DFT results

r2SCAN meta-GGA gives Ce2Ir3Si5 in Ibam an elastic stiffness constant C11 of 292 GPa, an elastic stiffness constant C12 of 114 GPa, an elastic stiffness constant C13 of 104 GPa, an elastic stiffness constant C22 of 267 GPa, an elastic stiffness constant C23 of 103 GPa and an elastic stiffness constant C33 of 239 GPa.
r2SCAN meta-GGA gives Sc3Pt5 in Cmmm an elastic stiffness constant C11 of 222 GPa, an elastic stiffness constant C12 of 163 GPa, an elastic stiffness constant C13 of 167 GPa, an elastic stiffness constant C22 of 245 GPa, an elastic stiffness constant C23 of 112 GPa and an elastic stiffness constant C33 of 211 GPa.
r2SCAN+rVV10 gives HfSbTe in Immm an elastic stiffness constant C44 of 51.4 GPa, an elastic stiffness constant C55 of 86.7 GPa and an elastic stiffness constant C66 of 43.1 GPa.
r2SCAN meta-GGA gives LaCF in C2/m an elastic stiffness constant C11 of 124 GPa, an elastic stiffness constant C12 of 58.7 GPa, an elastic stiffness constant C13 of 60.1 GPa, an elastic stiffness constant C22 of 154 GPa, an elastic stiffness constant C23 of 72.0 GPa and an elastic stiffness constant C33 of 158 GPa.
r2SCAN meta-GGA predicts that Ca2Pd3Sb2 in C2/m has an elastic stiffness constant C11 of 106 GPa, an elastic stiffness constant C12 of 64.2 GPa, an elastic stiffness constant C13 of 48.9 GPa, an elastic stiffness constant C22 of 113 GPa, an elastic stiffness constant C23 of 57.5 GPa and an elastic stiffness constant C33 of 136 GPa.
r2SCAN meta-GGA predicts that Mo3B2 in Immm (remark: elastically unstable) has an elastic stiffness constant C44 of -12.3 GPa, an elastic stiffness constant C55 of 194 GPa and an elastic stiffness constant C66 of 240 GPa.
r2SCAN meta-GGA gives Sc3RhGaAl2Ge2 in Amm2 an elastic stiffness constant C44 of 69.6 GPa, an elastic stiffness constant C55 of 98.5 GPa and an elastic stiffness constant C66 of 97.7 GPa.
r2SCAN+rVV10 gives CdBeTe2 in Cm an elastic stiffness constant C46 of 6.0 GPa.
r2SCAN meta-GGA gives FeRu6Al5 in Cmmm an elastic stiffness constant C11 of 405 GPa, an elastic stiffness constant C12 of 112 GPa, an elastic stiffness constant C13 of 155 GPa, an elastic stiffness constant C22 of 403 GPa, an elastic stiffness constant C23 of 159 GPa and an elastic stiffness constant C33 of 359 GPa.
r2SCAN meta-GGA gives TaVMo2B4 in Amm2 an elastic stiffness constant C44 of 232 GPa, an elastic stiffness constant C55 of 206 GPa and an elastic stiffness constant C66 of 260 GPa.
r2SCAN meta-GGA predicts that Sr2BiInO6 in P2_1/c has an elastic stiffness constant C46 of 0.3 GPa.
r2SCAN meta-GGA gives Ti5Co4Zn in P4/mmm an elastic stiffness constant C11 of 250 GPa, an elastic stiffness constant C12 of 99.5 GPa, an elastic stiffness constant C13 of 113 GPa, an elastic stiffness constant C33 of 209 GPa, an elastic stiffness constant C44 of 93.9 GPa and an elastic stiffness constant C66 of 86.7 GPa.
r2SCAN+rVV10 gives C22H24O16Pr2 in P-1 an elastic stiffness constant C45 of 1.1 GPa, an elastic stiffness constant C46 of 0.3 GPa and an elastic stiffness constant C56 of -1.2 GPa.
r2SCAN meta-GGA gives Zr4Co3Cu in Pmm2 (remark: elastically unstable) an elastic stiffness constant C44 of 61.2 GPa, an elastic stiffness constant C55 of -26.2 GPa and an elastic stiffness constant C66 of 68.3 GPa.
r2SCAN meta-GGA gives ScNi2In2 in P-3m1 an elastic stiffness constant C11 of 173 GPa, an elastic stiffness constant C12 of 72.4 GPa, an elastic stiffness constant C13 of 62.3 GPa, an elastic stiffness constant C33 of 237 GPa, an elastic stiffness constant C44 of 50.7 GPa and an elastic stiffness constant C14 of 8.4 GPa.
r2SCAN+U gives Ca2NiPtO6 in C2/m an elastic stiffness constant C11 of 220 GPa, an elastic stiffness constant C12 of 99.3 GPa, an elastic stiffness constant C13 of 133 GPa, an elastic stiffness constant C22 of 193 GPa, an elastic stiffness constant C23 of 91.0 GPa and an elastic stiffness constant C33 of 228 GPa.